Calculated properties

compound, space group, functional, result
sulvanite-type copper vanadium selenide, -, r²SCAN, conventional cell volume (8 atoms) 173.9 Å³
SrRu₂Ge₂, "I4/mmm, #139", DFT-LDA, volume of the unit cell (Z = 2) 183.4 Å³
TmPt₃Ga₂, "P6₃/mmc, #194", r²SCAN, cell volume (Z = 2) 201.0 Å³
ordered Cd₀.₅Zn₀.₅S₀.₇₅Se₀.₂₅, "Cmm2, #35", GGA-PBEsol, volume of the conventional unit cell (16 atoms) 361.5 Å³; volume per atom 22.59 Å³
VCr, Pm-3m, DFT-LDA, unit cell volume (Z = 1) 23.14 Å³
In₄NSb₃, "P3m1, #156", r²SCAN, unit cell volume (Z = 1) 240.0 Å³; volume per atom 30.00 Å³
chromium monosilicide, "P2₁3, #198", r²SCAN, unit cell volume 98.32 Å³; number of atoms in the cell 8; volume per atom 12.29 Å³
BaAuSn, "Imm2, #44", r2SCAN+rVV10, cell volume 344.3 Å³; number of formula units Z 4
CaCuGeO₄·H₂O, "P2₁/c, #14", r²SCAN, volume of the conventional unit cell (40 atoms) 444.0 Å³; volume per atom 11.10 Å³
Ga2AlAsSe3, Cm, GGA-PBEsol, cell volume V 336.8 Å³; number of atoms in the cell 14
PbSnP₂, "P3m1, #156", DFT-LDA, cell volume V (Z = 1) 116.0 Å³
Pb2Ge3C, Cm, DFT-LDA, cell volume (12 atoms) 283.8 Å³